Simulation summary

According to r²SCAN, In2 La5 Sn1 [I4/mcm, No. 140] has a volume of 33.2 Å³ per atom.